Ba24O40RhSn7 in I-4 by r2SCAN → cell volume V 2742 Å³, number of formula units Z 2, volume per atom 19.04 Å³